- Ga$_{12}$CaO$_{19}$ (P6$_3$mc, #186): DFT-HSE06 unit-cell volume 660.5 Å³, number of formula units Z 2
- Ni2AlSb (Pmn21): DFT-PBE unit-cell volume (8 atoms) 119.5 Å³, volume per atom 14.94 Å³
- V$_2$Mg$_2$CuO$_8$ (P2$_1$/c, #14): r2SCAN+rVV10 unit-cell volume (26 atoms) 283.9 Å³
- Ga$_2$NP (P3m1, #156): SevenNet-0 (machine-learned potential) unit-cell volume (4 atoms) 67.23 Å³
- Cs$_2$TeCl$_4$Br$_2$ (I4/mmm, #139): PET-MAD-S 1.6 (machine-learned potential) unit-cell volume 616.0 Å³, number of atoms in the cell 18
- W$_2$SrBaO$_8$ (I-4m2, #119): PET-OMAD-S (machine-learned potential) unit-cell volume (24 atoms) 431.2 Å³
- Ti2Cu3 (Cmcm): DFT-r2SCAN unit-cell volume (Z = 4) 272.3 Å³
- YTeF (P4/nmm, #129): r2SCAN+rVV10 unit-cell volume (Z = 2) 122.8 Å³
- Ba4PbMo5O10F20 (P1): DFT-r2SCAN unit-cell volume (Z = 1) 582.4 Å³
- SnPbTe$_2$ (P4/mmm, #123): SevenNet-0 (machine-learned potential) unit-cell volume 137.1 Å³, number of atoms in the cell 4
- Ta4N3 (I4/mmm): GAM unit-cell volume 165.9 Å³, number of formula units Z 2
- Cr2TeSeBr (Pnma): DFT-r2SCAN unit-cell volume 489.6 Å³, number of atoms in the cell 20